First-principles data

| formula | symmetry | case | method | result |
|---|---|---|---|---|
| hexagonal Mn4AuAlC2 | P-6m2, hexagonal | - | DFT-r2SCAN | unscreened plasma frequency 1.57 eV; root-mean-square Fermi velocity 2.86 ×10⁵ m/s; resistivity–mean free path product (ρλ) 63.1 ×10⁻¹⁶ Ω m²; smallest principal plasma frequency 1.48 eV; plasma frequency along the direction where it is highest 1.73 eV; ρ0λ along the best axis 62.9 ×10⁻¹⁶ Ω m² |
| rhombohedral LiBeSb | R3m, rhombohedral | - | HSE06 with spin-orbit coupling where it matters | effective mass of electrons 0.42 m_e |
| rhombohedral Zr6ON | R32, rhombohedral | neutral N-site vacancy, μ_N at the N-rich limit | DFT-r2SCAN | ΔEf without atomic relaxation 4.28 eV; net magnetic moment change Δμ 0.0 Bohr magnetons |
| orthorhombic ZnCrVO4 | Imma, orthorhombic | - | r2SCAN+U | hull distance 5 meV/atom; ρ 5.26 g/cc |